DFT results

InPdV$_{4}$ (#65) by DFT-r2SCAN => volume of the unit cell 177.1 Å³, number of atoms in the cell 12, volume per atom 14.76 Å³
FeNi (#69) by EAM (force field) => unit cell volume 361.0 Å³, number of atoms in the cell 32
AlCa$_{5}$Pb$_{4}$ (#123) by DFT-PBEsol => volume of the conventional unit cell (10 atoms) 280.4 Å³
FeSb2Se4 (C2/m) by r2SCAN+rVV10 => unit cell volume (28 atoms) 709.5 Å³
MnO$_{3}$Pd$_{2}$ (#40) by DFT-r2SCAN => unit-cell volume (24 atoms) 300.0 Å³
S$_{6}$TiZr$_{2}$ (#163) by rev-vdW-DF2 => volume of the unit cell (Z = 2) 381.4 Å³
Cd$_{2}$S$_{2}$SeZn (#156) by PET-OMat-S (machine-learned potential) => cell volume V 151.9 Å³, number of atoms in the cell 6
AlRuTi (#107) by DFT-r2SCAN => volume of the unit cell (Z = 2) 88.12 Å³
CsRbLiRhBr6 (P3m1) by AM05 => unit cell volume (10 atoms) 316.7 Å³
BiRb$_{2}$Te$_{2}$ (#36) by r2SCAN+rVV10 => conventional cell volume 847.6 Å³, number of atoms in the cell 20, volume per atom 42.38 Å³
Ba2Ag3AlGe4 (P-4m2) by DFT-r2SCAN => unit cell volume 228.9 Å³, number of atoms in the cell 10
F$_{12}$FeMn$_{3}$Pb$_{2}$ (#5) by SevenNet-l3i5 (machine-learned potential) => conventional cell volume (36 atoms) 577.9 Å³